{"compound": "ZnRhF7", "space_group": "Imma", "method": "r2SCAN", "F_vib(50 K) [meV/atom]": 54, "F_vib(100 K) [meV/atom]": 51, "F_vib(200 K) [meV/atom]": 37, "F_vib(298 K) [meV/atom]": 14, "F_vib(600 K) [meV/atom]": -93, "F_vib(1000 K) [meV/atom]": -293}
{"compound": "GeSi", "space_group": "P-6m2", "method": "r2SCAN", "F_vib(50 K) [meV/atom]": 49, "F_vib(100 K) [meV/atom]": 47, "F_vib(200 K) [meV/atom]": 34, "F_vib(298 K) [meV/atom]": 13, "F_vib(600 K) [meV/atom]": -92, "F_vib(1000 K) [meV/atom]": -289}
{"compound": "LiSr2Be(B2O5)(BO3)", "space_group": "P21/c", "method": "r2SCAN", "F_vib(50 K) [meV/atom]": 101, "F_vib(100 K) [meV/atom]": 99, "F_vib(200 K) [meV/atom]": 92, "F_vib(298 K) [meV/atom]": 78, "F_vib(600 K) [meV/atom]": 7, "F_vib(1000 K) [meV/atom]": -137}
{"compound": "Ca2GeO4", "space_group": "Fddd", "method": "r2SCAN", "F_vib(50 K) [meV/atom]": 65, "F_vib(100 K) [meV/atom]": 64, "F_vib(200 K) [meV/atom]": 55, "F_vib(298 K) [meV/atom]": 38, "F_vib(600 K) [meV/atom]": -49, "F_vib(1000 K) [meV/atom]": -220}